Calculated properties

r2SCAN meta-GGA run on Mo2Pd3Au3 (space group Pmmn, #59) (remark: doubtful) finished: N(E) within ~0.4 eV of E_F = 0.781 states/eV per atom, spin polarization near the Fermi level = 4.61 %, largest on-site spin moment = 1.953 Bohr magnetons
HSE06 hybrid DFT run on PbHgSSe (space group P3m1, #156) finished: electron band mass = 0.19 m₀
r2SCAN shifted to the HSE06 gap + spin-orbit coupling run on Ca2MgBi2 (space group Cmc21, #36) finished: long-wavelength refractive index = 3.47, electronic contribution to the dielectric constant = 12.0, refractive index at a wavelength of 589 nm = 4.28, Δn (long-wavelength limit) = 0.101, birefringence at 589 nm = 0.018, energy at which direct absorption first reaches 1 per micrometre = 0.86 eV
r2SCAN meta-GGA run on IrSn (space group P-62m), (10-12) surface finished: surface formation energy = 1.43 J m-2
r2SCAN meta-GGA run on Sc5Ge2Te2 (space group Cmce) finished: maximum ρλ over the transport axes = 34.5 ×10⁻¹⁶ Ω m², degree of spin polarization of the current = 22 %
HSE06 hybrid DFT run on CsCr(SO4)2 (space group P-3, #147) finished: magnitude of the largest Cr magnetic moment within atomic spheres = 2.47 Bohr magnetons
r2SCAN meta-GGA run on Zr6WGa2 (space group P-62m, #189) finished: first-neighbor distance r(Zr–W) = 2.72 Å, first-neighbor distance r(Zr–Ga) = 2.85 Å
r2SCAN meta-GGA run on Pd9PtZn2 (space group P4/mmm) finished: interband contribution to ε_2 at 3 eV = 11, interband contribution to ε_2 at 5 eV = 5.3